Simulation summary

Calculations on Ga₂Pt₄ScTa [P-6m2, No. 187] with HSE06 yield a unit cell volume (Z = 1) of 132.8 Å³. Calculations on Cr₂In₂O₇ [C2/m, No. 12] with r²SCAN+U yield a unit cell volume of 288.2 Å³ and a number of formula units Z of 2. Calculations on HSeY [P6₃/mmc, No. 194] with PBE yield a unit cell volume of 100.7 Å³ and a number of formula units Z of 2. Calculations on GdZnTl [P63/mmc] with r²SCAN yield a unit cell volume (Z = 2) of 139.4 Å³ and a volume per atom of 23.23 Å³. With PBEsol, we obtain for Nb5W [C2/m] a unit cell volume of 205.7 Å³ and a number of atoms in the cell of 12. Calculations on Br₃ClH₃I₂Y₃ [Cm, No. 8] with rVV10 yield a unit cell volume (24 atoms) of 572.2 Å³. Calculations on Cr [Im-3m, No. 229] with PBEsol yield a unit cell volume (2 atoms) of 22.24 Å³. With GFN1-xTB (tight binding), we obtain for MgO₅Ti₂ [Pmmn, No. 59] a unit cell volume of 164.1 Å³ and a number of atoms in the cell of 16. Calculations on Ti2Sn2S7Se [Cm] with PBE+D3(BJ) yield a unit cell volume (24 atoms) of 498.8 Å³. Calculations on RbNbB2O6 [Pmn21] with HSE06 yield a unit cell volume (Z = 2) of 285.4 Å³ and a volume per atom of 14.27 Å³. Calculations on L12 Ni₃Pt [Pm-3m, No. 221] with LDA yield a unit cell volume of 45.23 Å³, a number of atoms in the cell of 4 and a volume per atom of 11.31 Å³. With rVV10, we obtain for S₄TeZr [P2/m, No. 10] a unit cell volume (Z = 1) of 145.6 Å³. Calculations on AlMg₂ [Cmcm, No. 63] with revTPSS yield a unit cell volume (Z = 4) of 241.6 Å³. With r²SCAN+rVV10, we obtain for RbAuS3 [C2/c] a unit cell volume (Z = 4) of 535.8 Å³. Calculations on LuRh₂ Laves phase with revPBE+D3 yield a unit cell volume of 400.1 Å³, a number of atoms in the cell of 24 and a volume per atom of 16.67 Å³. With HSE06, we obtain for Nb₅Se₁₂TaZr₂ [P1, No. 1] a unit cell volume (20 atoms) of 479.4 Å³. Calculations on AgAl₇F₂₄ [P-1, No. 2] with r²SCAN0 yield a unit cell volume of 345.6 Å³ and a number of formula units Z of 1. Calculations on PbSSnTe [P2₁/m, No. 11] with PET-OMAD-S (machine-learned potential) yield a unit cell volume of 226.4 Å³ and a number of formula units Z of 2. Calculations on AgLa₂Mg [P4/mmm, No. 123] with r²SCAN yield a unit cell volume of 118.0 Å³ and a number of atoms in the cell of 4. With PBE, we obtain for ordered Cs₀.₅Na₀.₅Cl [R-3m, No. 166] a unit cell volume (hexagonal axes) of 388.6 Å³ and a number of atoms in the cell of 12. Calculations on CrLiO₄Y [P2₁/c, No. 14] with PBE+U yield a unit cell volume (Z = 4) of 363.4 Å³. With Stillinger-Weber (force field), we obtain for ZnTe [R3m] a unit cell volume (hexagonal axes, 30 atoms) of 851.6 Å³. With PBEsol, we obtain for CoFe₃V₂ [P6₃/mmc, No. 194] a unit cell volume of 133.3 Å³, a number of atoms in the cell of 12 and a volume per atom of 11.10 Å³. Calculations on C3H3BrN2O3 [P21/m] with r²SCAN+rVV10 yield a unit cell volume of 274.1 Å³, a number of atoms in the cell of 24 and a volume per atom of 11.42 Å³.